Computed values

crystal, symmetry, theory, result
SrRuVO6 (strontium ruthenium vanadium oxide), P3, r2SCAN, one-dimensional r.m.s. amplitude of vibration of strontium atoms at 0 K 0.043 Å; one-dimensional r.m.s. amplitude of vibration of ruthenium atoms at 0 K 0.034 Å; one-dimensional r.m.s. amplitude of vibration of vanadium atoms at 0 K 0.041 Å; one-dimensional r.m.s. amplitude of vibration of oxygen atoms at 0 K 0.059 Å
Ba3In2P4, Pnnm, r2SCAN+rVV10, one-dimensional r.m.s. amplitude of vibration of barium atoms at 0 K 0.041 Å; one-dimensional r.m.s. amplitude of vibration of indium atoms at 0 K 0.040 Å; one-dimensional r.m.s. amplitude of vibration of phosphorus atoms at 0 K 0.053 Å
EuVO4, I41/a, r2SCAN, one-dimensional r.m.s. amplitude of vibration of europium atoms at 0 K 0.032 Å; one-dimensional r.m.s. amplitude of vibration of vanadium atoms at 0 K 0.037 Å; one-dimensional r.m.s. amplitude of vibration of oxygen atoms at 0 K 0.058 Å
Zn2SnSiN4, I-4, r2SCAN, one-dimensional r.m.s. amplitude of vibration of zinc atoms at 0 K 0.040 Å; one-dimensional r.m.s. amplitude of vibration of tin atoms at 0 K 0.031 Å; one-dimensional r.m.s. amplitude of vibration of silicon atoms at 0 K 0.039 Å; one-dimensional r.m.s. amplitude of vibration of nitrogen atoms at 0 K 0.050 Å
LaCu3Rh4O12, Im-3, r2SCAN, one-dimensional r.m.s. amplitude of vibration of lanthanum atoms at 0 K 0.032 Å; one-dimensional r.m.s. amplitude of vibration of copper atoms at 0 K 0.036 Å; one-dimensional r.m.s. amplitude of vibration of rhodium atoms at 0 K 0.029 Å; one-dimensional r.m.s. amplitude of vibration of oxygen atoms at 0 K 0.056 Å
CsEr2Ag3Te5 (cesium erbium silver telluride), Cmcm, r2SCAN+rVV10, one-dimensional r.m.s. amplitude of vibration of cesium atoms at 0 K 0.048 Å; one-dimensional r.m.s. amplitude of vibration of silver atoms at 0 K 0.051 Å; one-dimensional r.m.s. amplitude of vibration of erbium atoms at 0 K 0.039 Å; one-dimensional r.m.s. amplitude of vibration of tellurium atoms at 0 K 0.040 Å
bismuth disulfide (BiS2), C2/m, r2SCAN+rVV10, one-dimensional r.m.s. amplitude of vibration of bismuth atoms at 0 K 0.038 Å; one-dimensional r.m.s. amplitude of vibration of sulfur atoms at 0 K 0.054 Å
ε-iron sesquioxide, -, r2SCAN+U, one-dimensional r.m.s. amplitude of vibration of iron atoms at 0 K 0.039 Å; one-dimensional r.m.s. amplitude of vibration of oxygen atoms at 0 K 0.055 Å
K2Mn(SO4)2·2H2O, P-1, r2SCAN+U, one-dimensional r.m.s. amplitude of vibration of potassium atoms at 0 K 0.064 Å; one-dimensional r.m.s. amplitude of vibration of manganese atoms at 0 K 0.048 Å; one-dimensional r.m.s. amplitude of vibration of hydrogen atoms at 0 K 0.142 Å; one-dimensional r.m.s. amplitude of vibration of sulfur atoms at 0 K 0.046 Å; one-dimensional r.m.s. amplitude of vibration of oxygen atoms at 0 K 0.068 Å
ZrIn3, I4/mmm, r2SCAN, one-dimensional r.m.s. amplitude of vibration of zirconium atoms at 0 K 0.037 Å; one-dimensional r.m.s. amplitude of vibration of indium atoms at 0 K 0.040 Å
La5Pd2O12 (lanthanum palladium oxide), C2/m, r2SCAN, one-dimensional r.m.s. amplitude of vibration of lanthanum atoms at 0 K 0.033 Å; one-dimensional r.m.s. amplitude of vibration of palladium atoms at 0 K 0.030 Å; one-dimensional r.m.s. amplitude of vibration of oxygen atoms at 0 K 0.057 Å
dicobalt chloride trihydroxide (Co2(OH)3Cl), C2/m, r2SCAN+U, one-dimensional r.m.s. amplitude of vibration of cobalt atoms at 0 K 0.045 Å; one-dimensional r.m.s. amplitude of vibration of oxygen atoms at 0 K 0.060 Å; one-dimensional r.m.s. amplitude of vibration of hydrogen atoms at 0 K 0.139 Å; one-dimensional r.m.s. amplitude of vibration of chlorine atoms at 0 K 0.057 Å
Rb2LiFeF6 (rubidium lithium iron fluoride), Fm-3m, r2SCAN+U, one-dimensional r.m.s. amplitude of vibration of rubidium atoms at 0 K 0.047 Å; one-dimensional r.m.s. amplitude of vibration of lithium atoms at 0 K 0.110 Å; one-dimensional r.m.s. amplitude of vibration of iron atoms at 0 K 0.042 Å; one-dimensional r.m.s. amplitude of vibration of fluorine atoms at 0 K 0.065 Å
Mg2InSbO6, R3, r2SCAN, one-dimensional r.m.s. amplitude of vibration of magnesium atoms at 0 K 0.049 Å; one-dimensional r.m.s. amplitude of vibration of indium atoms at 0 K 0.032 Å; one-dimensional r.m.s. amplitude of vibration of antimony atoms at 0 K 0.028 Å; one-dimensional r.m.s. amplitude of vibration of oxygen atoms at 0 K 0.052 Å
cubic perovskite strontium metasilicate, -, r2SCAN, one-dimensional r.m.s. amplitude of vibration of strontium atoms at 0 K 0.034 Å; one-dimensional r.m.s. amplitude of vibration of silicon atoms at 0 K 0.040 Å; one-dimensional r.m.s. amplitude of vibration of oxygen atoms at 0 K 0.051 Å
platinum cobalt oxide (CoPtO2), R-3m, r2SCAN+U, one-dimensional r.m.s. amplitude of vibration of cobalt atoms at 0 K 0.031 Å; one-dimensional r.m.s. amplitude of vibration of platinum atoms at 0 K 0.026 Å; one-dimensional r.m.s. amplitude of vibration of oxygen atoms at 0 K 0.045 Å
nickel subsulphide (Ni3S2), R32, r2SCAN, one-dimensional r.m.s. amplitude of vibration of nickel atoms at 0 K 0.041 Å; one-dimensional r.m.s. amplitude of vibration of sulfur atoms at 0 K 0.045 Å
Ag2TeCl6, R-3, r2SCAN+rVV10, one-dimensional r.m.s. amplitude of vibration of silver atoms at 0 K 0.064 Å; one-dimensional r.m.s. amplitude of vibration of tellurium atoms at 0 K 0.043 Å; one-dimensional r.m.s. amplitude of vibration of chlorine atoms at 0 K 0.067 Å
RbCd(NO2)3, R3, r2SCAN, one-dimensional r.m.s. amplitude of vibration of rubidium atoms at 0 K 0.056 Å; one-dimensional r.m.s. amplitude of vibration of cadmium atoms at 0 K 0.042 Å; one-dimensional r.m.s. amplitude of vibration of nitrogen atoms at 0 K 0.066 Å; one-dimensional r.m.s. amplitude of vibration of oxygen atoms at 0 K 0.078 Å
Ca3TeSe2, P-3m1, r2SCAN+rVV10, one-dimensional r.m.s. amplitude of vibration of calcium atoms at 0 K 0.052 Å; one-dimensional r.m.s. amplitude of vibration of tellurium atoms at 0 K 0.039 Å; one-dimensional r.m.s. amplitude of vibration of selenium atoms at 0 K 0.044 Å
intermetallic Mn2Fe3Al3, Immm, r2SCAN, one-dimensional r.m.s. amplitude of vibration of manganese atoms at 0 K 0.042 Å; one-dimensional r.m.s. amplitude of vibration of iron atoms at 0 K 0.041 Å; one-dimensional r.m.s. amplitude of vibration of aluminum atoms at 0 K 0.049 Å
BaCaGe (barium calcium germanide), P4/nmm, r2SCAN, one-dimensional r.m.s. amplitude of vibration of barium atoms at 0 K 0.048 Å; one-dimensional r.m.s. amplitude of vibration of calcium atoms at 0 K 0.054 Å; one-dimensional r.m.s. amplitude of vibration of germanium atoms at 0 K 0.048 Å
Ca3GaAs3 (calcium gallium arsenide), Pnma, r2SCAN, one-dimensional r.m.s. amplitude of vibration of calcium atoms at 0 K 0.054 Å; one-dimensional r.m.s. amplitude of vibration of gallium atoms at 0 K 0.044 Å; one-dimensional r.m.s. amplitude of vibration of arsenic atoms at 0 K 0.043 Å
pyrochlore Lu2Ru2O7, -, r2SCAN, one-dimensional r.m.s. amplitude of vibration of lutetium atoms at 0 K 0.032 Å; one-dimensional r.m.s. amplitude of vibration of ruthenium atoms at 0 K 0.029 Å; one-dimensional r.m.s. amplitude of vibration of oxygen atoms at 0 K 0.053 Å